First-principles data

[DFT-r2SCAN] La3WO6Cl3 in P63/m: vibrational Helmholtz free energy at 50 K = 53 meV atom⁻¹, vibrational Helmholtz free energy at 100 K = 51 meV atom⁻¹, vibrational Helmholtz free energy at 200 K = 38 meV atom⁻¹, vibrational Helmholtz free energy at 298 K = 16 meV atom⁻¹, vibrational Helmholtz free energy at 600 K = -88 meV atom⁻¹, vibrational Helmholtz free energy at 1000 K = -283 meV atom⁻¹
[DFT-r2SCAN] KAu2O4 in I41/a: vibrational Helmholtz free energy at 50 K = 58 meV atom⁻¹, vibrational Helmholtz free energy at 100 K = 55 meV atom⁻¹, vibrational Helmholtz free energy at 200 K = 41 meV atom⁻¹, vibrational Helmholtz free energy at 298 K = 20 meV atom⁻¹, vibrational Helmholtz free energy at 600 K = -84 meV atom⁻¹, vibrational Helmholtz free energy at 1000 K = -278 meV atom⁻¹
[DFT-r2SCAN] half-Heusler VRuSb: vibrational Helmholtz free energy at 50 K = 35 meV atom⁻¹, vibrational Helmholtz free energy at 100 K = 32 meV atom⁻¹, vibrational Helmholtz free energy at 200 K = 17 meV atom⁻¹, vibrational Helmholtz free energy at 298 K = -10 meV atom⁻¹, vibrational Helmholtz free energy at 600 K = -132 meV atom⁻¹, vibrational Helmholtz free energy at 1000 K = -354 meV atom⁻¹
[r²SCAN+rVV10] CaYAgTe2Se in Cmcm: vibrational Helmholtz free energy at 50 K = 20 meV atom⁻¹, vibrational Helmholtz free energy at 100 K = 13 meV atom⁻¹, vibrational Helmholtz free energy at 200 K = -14 meV atom⁻¹, vibrational Helmholtz free energy at 298 K = -54 meV atom⁻¹, vibrational Helmholtz free energy at 600 K = -218 meV atom⁻¹, vibrational Helmholtz free energy at 1000 K = -496 meV atom⁻¹
[r²SCAN+rVV10] pyrite-type CdSe2 in Pa-3: vibrational Helmholtz free energy at 50 K = 22 meV atom⁻¹, vibrational Helmholtz free energy at 100 K = 15 meV atom⁻¹, vibrational Helmholtz free energy at 200 K = -11 meV atom⁻¹, vibrational Helmholtz free energy at 298 K = -50 meV atom⁻¹, vibrational Helmholtz free energy at 600 K = -210 meV atom⁻¹, vibrational Helmholtz free energy at 1000 K = -483 meV atom⁻¹
[r²SCAN+rVV10] Bi8Te3 in R-3m: vibrational Helmholtz free energy at 50 K = 12 meV atom⁻¹, vibrational Helmholtz free energy at 100 K = 1 meV atom⁻¹, vibrational Helmholtz free energy at 200 K = -36 meV atom⁻¹, vibrational Helmholtz free energy at 298 K = -85 meV atom⁻¹, vibrational Helmholtz free energy at 600 K = -280 meV atom⁻¹, vibrational Helmholtz free energy at 1000 K = -599 meV atom⁻¹
[r²SCAN+U] nickel molybdate in Cmcm: vibrational Helmholtz free energy at 50 K = 72 meV atom⁻¹, vibrational Helmholtz free energy at 100 K = 71 meV atom⁻¹, vibrational Helmholtz free energy at 200 K = 62 meV atom⁻¹, vibrational Helmholtz free energy at 298 K = 45 meV atom⁻¹, vibrational Helmholtz free energy at 600 K = -40 meV atom⁻¹, vibrational Helmholtz free energy at 1000 K = -207 meV atom⁻¹
[DFT-r2SCAN] Sc2RuSi2 in C2/m: vibrational Helmholtz free energy at 50 K = 45 meV atom⁻¹, vibrational Helmholtz free energy at 100 K = 43 meV atom⁻¹, vibrational Helmholtz free energy at 200 K = 31 meV atom⁻¹, vibrational Helmholtz free energy at 298 K = 10 meV atom⁻¹, vibrational Helmholtz free energy at 600 K = -97 meV atom⁻¹, vibrational Helmholtz free energy at 1000 K = -296 meV atom⁻¹
[r²SCAN+rVV10] BaYCuTe2Se in Cmcm: vibrational Helmholtz free energy at 50 K = 19 meV atom⁻¹, vibrational Helmholtz free energy at 100 K = 13 meV atom⁻¹, vibrational Helmholtz free energy at 200 K = -15 meV atom⁻¹, vibrational Helmholtz free energy at 298 K = -54 meV atom⁻¹, vibrational Helmholtz free energy at 600 K = -218 meV atom⁻¹, vibrational Helmholtz free energy at 1000 K = -496 meV atom⁻¹
[r²SCAN+U] NiGa2CrO6 in C2/c: vibrational Helmholtz free energy at 50 K = 72 meV atom⁻¹, vibrational Helmholtz free energy at 100 K = 71 meV atom⁻¹, vibrational Helmholtz free energy at 200 K = 64 meV atom⁻¹, vibrational Helmholtz free energy at 298 K = 50 meV atom⁻¹, vibrational Helmholtz free energy at 600 K = -27 meV atom⁻¹, vibrational Helmholtz free energy at 1000 K = -184 meV atom⁻¹
[DFT-r2SCAN] IrSiTe in P21/c: vibrational Helmholtz free energy at 50 K = 40 meV atom⁻¹, vibrational Helmholtz free energy at 100 K = 37 meV atom⁻¹, vibrational Helmholtz free energy at 200 K = 22 meV atom⁻¹, vibrational Helmholtz free energy at 298 K = -3 meV atom⁻¹, vibrational Helmholtz free energy at 600 K = -121 meV atom⁻¹, vibrational Helmholtz free energy at 1000 K = -335 meV atom⁻¹
[DFT-r2SCAN] sodium hexafluoroplatinate in P321: vibrational Helmholtz free energy at 50 K = 51 meV atom⁻¹, vibrational Helmholtz free energy at 100 K = 48 meV atom⁻¹, vibrational Helmholtz free energy at 200 K = 33 meV atom⁻¹, vibrational Helmholtz free energy at 298 K = 10 meV atom⁻¹, vibrational Helmholtz free energy at 600 K = -100 meV atom⁻¹, vibrational Helmholtz free energy at 1000 K = -303 meV atom⁻¹